LaO(OH) (lanthanum hydroxide oxide) (space group P21/m, monoclinic)
functional: HSE06
calculated band gap: 5.43 eV

Ca3Bi2Te6 (space group R-3m, rhombohedral)
functional: r2SCAN+rVV10
layer electron affinity: 4.07 eV
layer thickness between outermost nuclei: 18.54 Å
layer strain when freed: -0.2 %
layer spacing in the crystal: 21.52 Å
shortest contact between layers: 3.95 Å